Calculated properties

r2SCAN meta-GGA run on Sc₅Co₂Al₄ (Pbam) finished: stiffness coefficient c11 = 157 GPa, stiffness coefficient c12 = 51.7 GPa, stiffness coefficient c13 = 61.2 GPa, stiffness coefficient c22 = 175 GPa, stiffness coefficient c23 = 55.4 GPa, stiffness coefficient c33 = 143 GPa
r2SCAN meta-GGA run on ordered TaW₀.₂₅Mo₀.₇₅ (Pmmm) finished: stiffness coefficient c44 = 107 GPa, stiffness coefficient c55 = 62.2 GPa, stiffness coefficient c66 = 61.5 GPa